## Cr3 Cs2 H12 K1 (#53)
r²SCANh results
remark: the magnetic order is undecided
total magnetic moment: 3.00 μB per formula unit

## Cs4ZnP2 (R-3m)
GGA-PBE results
net moment per formula unit: 0.00 μB

## Fe2Co4SiGe3 (Pmm2)
OFR2 results
remark: another spin order may be lower
magnetic moment: 5.17 μB/formula unit

## Bi1 I1 O6 (#146)
optB86b-vdW results
net magnetic moment per f.u.: 0.00 μ_B

## IO3 (P-1)
r²SCAN+rVV10 results
total magnetic moment: 0.00 μB per formula unit

## zirconium sulfocarbide MAX phase
r²SCAN results
magnetic moment: 0.00 μB/formula unit

## Mo1 N3 Na3 (#7)
SCAN results
total magnetic moment: 0.00 μB/formula unit

## double perovskite Ba2CaMoO6
r²SCAN+rVV10 results
magnetic moment: 0.00 μB per formula unit

## Ba2 Cu2 La1 Nb1 O8 (#140)
r²SCAN results
total magnetic moment per formula unit: 0.00 μB

## La2 Sb1 Sn1 (#63)
r²SCAN results
total spin moment: 0.00 μB/formula unit

## AlB2-type YB2 (P6/mmm)
r²SCAN results
total spin moment: 0.00 μB/formula unit

## Zn2InGaO5 (P63/mmc)
r²SCAN+rVV10 results
total spin moment: 0.00 μB per formula unit

## Ir2 Nb1 Ti1 (#123)
r²SCAN results
total spin moment: 0.00 μB per formula unit

## Co4 Ga3 Nb1 (#229)
r²SCAN results
total spin moment: 0.00 μB/formula unit

## Cr1 Cu2 O4 V1 (#10)
r²SCAN results
net moment per formula unit: 0.00 μB

## Mn1 Ni2 P1 (#123)
GGA-PBEsol results
remark: doubtful: it relaxed to a cell whose proportions differ from the given one's by over 8%
net magnetic moment: 0.00 μB/formula unit